Computed values

## Cu3TaO4 in P-1
r2SCAN results
magnetic moment per atom: 0.00 μB/atom

## Sr2NiNbO6 in No. 87
PBEsol+DMFT at 600 K, paramagnetic results
DMFT quasiparticle mass enhancement m*/m_b: 3.39
Sommerfeld parameter γ per f.u. in dynamical mean-field theory (DMFT): 18.5 mJ/(mol K²)
equal-time local moment from DMFT: 1.371 Bohr magnetons
local magnetic moment at long times in dynamical mean-field theory: 0.91 Bohr magnetons
E_g (DMFT, paramagnetic): 0.0 eV

## BaYF5 in No. 123
r2SCAN results
electron effective mass m*: 0.69 m₀

## Li4TiO4 in No. 63, at 600 K
r2SCAN results
κ_ph ∥ a: 4.9 W/m-K
κ_L,b: 4.2 W/m-K
lattice thermal conductivity along [001]: 5.8 W/m-K

## Fm-3m SrF2(110) on F-43m SiGe(110)
r2SCAN+rVV10 results
interface separation energy: 0.800 J m⁻²
closest atomic contact across the interface: 1.79 angstrom
interface dipole Δ: -3.87 eV

## Ca2ZnBiAs in No. 11
HSE06 results
calculated direct band gap: 0.73 eV
calculated band gap including spin-orbit coupling: 0.54 eV
calculated smallest same-k valence-to-conduction gap with SOC: 0.56 eV

## CsGd(NH2)4 in No. 9
r2SCAN results
electron density-of-states effective mass: 0.48 m₀
electron effective density of states (Nc) at 300 K: 8.2e+18 cm⁻³
ΔE to next CB (same spin): 1.16 eV
m_h: 6.4 m₀
effective hole mass for density of states calculations: 7.8 m₀
N_v at 300 K: 5.5e+20 cm⁻³

## Sc2NbMoC3H in R3m
r2SCAN results
rigidity modulus: 135 GPa
elastic modulus (E): 331 GPa

## KMgCrF6 in No. 163
r2SCAN+U results
magnetization: 0.26 T

## P63/mmc InGaO3(10-10) on P-3m1 Pd3P2S8(0001), fit 2
r2SCAN+rVV10 with HSE06 band edges results
valence band step from Pd3P2S8 to InGaO3: 0.237 eV
conduction band step from Pd3P2S8 to InGaO3: 1.01 eV

## YPd8Ga4 in I4/mmm
r2SCAN results
unscreened Drude plasma energy: 4.67 eV
−Re(ε)/Im(ε) at a wavelength of 633 nm: 0.34
absorptance averaged over the solar spectrum in the opaque limit: 35 %
T_lum (film thickness 10 nm): 27 %
width of the hyperbolic frequency range: 0.00 eV
absorptive part ε_2 of the interband dielectric function averaged from 800 to 2500 nm: 41

## AcSb5O12 in No. 166
r2SCAN results
E above hull: 0.0 meV per atom
cohesion energy: 4.69 eV/atom
D_calc: 6.47 g/cm^3
E_form (SOC): -1.881 eV/atom